According to r²SCAN+D3, Ga0.1Sb0.14Te0.593Se0.167 glass (remark: a learned potential made the glass) has a formation energy per atom (ΔE_f) of -0.088 eV per atom.